Computed values

When MgZn2AsClI2 (space group Pm, no. 6) is calculated with PET-OMAD-S+D3(BJ) (machine-learned potential), the unit cell volume is 193.1 Å³ and the number of atoms in the cell is 7. We ran DFT-PBE on intermetallic LiMg2Ag (space group Fm-3m, no. 225) and found that its unit cell volume (Z = 4) is 297.9 Å³. We ran DFT (r2SCAN) on nickel boride (Ni3B) (space group I-42m, no. 121) and found that its unit cell volume is 289.8 Å³ and its number of atoms in the cell is 32. We ran PET-MAD-S 1.6 (machine-learned potential) on Zr3Ti6CN2 (space group C2/m, no. 12) and found that its unit cell volume is 367.0 Å³ and its number of atoms in the cell is 24. When thorium vanadium boride (ThVB2) (space group Pnma, no. 62) is calculated with DFT (r2SCAN), the unit cell volume is 226.2 Å³, the number of formula units Z is 4 and the volume per atom is 14.14 Å³. We ran rev-vdW-DF2 on Nowotny–Juza LiZnP and found that its unit cell volume is 187.3 Å³ and its number of formula units Z is 4. We ran HSE06+D3(BJ) on In3GaTe2Se2 (space group Cm, no. 8) and found that its unit cell volume is 479.6 Å³ and its number of atoms in the cell is 16. When hafnium tungsten nitride (HfWN2) (space group P-6, no. 174) is calculated with MS2, the unit cell volume is 136.3 Å³ and the number of formula units Z is 3. We ran DFT-PBEsol on potassium tin phosphide (KSnP) (space group R3m, no. 160) and found that its unit cell volume (hexagonal axes, 9 atoms) is 258.6 Å³ and its volume per atom is 28.73 Å³. When Be3HgS2Se2 (space group R3m, no. 160) is calculated with PET-OMat-S (machine-learned potential), the unit cell volume (hexagonal axes) is 442.6 Å³ and the number of formula units Z is 3. We ran r2SCAN+D3(BJ)-ATM on intermetallic YHfInAl (space group P4mm, no. 99) and found that its unit cell volume (Z = 1) is 87.00 Å³ and its volume per atom is 21.75 Å³. We ran OFR2 on lutetium silicide (LuSi) (space group Cmcm, no. 63) and found that its unit cell volume (Z = 4) is 156.1 Å³ and its volume per atom is 19.52 Å³. We ran DFT-PBEsol on sodium gold chloride (NaAuCl2) (space group Amm2, no. 38) and found that its unit cell volume is 171.9 Å³ and its number of formula units Z is 2. We ran DFT-PBEsol on tungsten silicide (WSi) (space group P2_13, no. 198) and found that its unit cell volume (8 atoms) is 114.0 Å³. When intermetallic Mo2PtRh (space group Cmmm, no. 65) is calculated with PET-OMat-S (machine-learned potential), the unit cell volume is 120.3 Å³ and the number of formula units Z is 2. When intermetallic Ta2Co3Ag2 (space group R3m, no. 160) is calculated with EAM (force field), the unit cell volume (hexagonal axes, Z = 3) is 308.4 Å³.